AlGaNb2O8 [Cm] / r2SCAN meta-GGA (remark: doubtful: two programs disagree under PBEsol) / harmonic mean of the directional hole effective masses: 2.627 m_0
Ba4Zr3TiO12 [P4/mmm] / r2SCAN+rVV10 (remark: doubtful) / harmonic mean of the directional hole effective masses: 1.467 m_0
Zn6Se4TeS [C222] / r2SCAN meta-GGA / harmonic mean of the directional hole effective masses: 0.335 m_0
BaBeGeO4 [Cm] / MGGAC (remark: doubtful) / harmonic mean of the directional hole effective masses: 2.179 m_0
GeTiO3 [P4mm], at p = 12 GPa / r2SCAN meta-GGA / harmonic mean of the directional hole effective masses: 0.550 m_0
Na4AuI5 [R-3m] / mBJ / harmonic mean of the directional hole effective masses: 1.283 m_0
SrLa2Se2F4 [I4/mmm] / DFT (PBEsol) / harmonic mean of the directional hole effective masses: 0.529 m_0 / shear modulus (VRH average): 43.47 GPa / Young's modulus E in the Hill approximation: 111.5 GPa / C11: 144.3 GPa / C12: 56.70 GPa
Au2CdGeS4 [Pmn21] / LAK (remark: doubtful) / harmonic mean of the directional hole effective masses: 0.778 m_0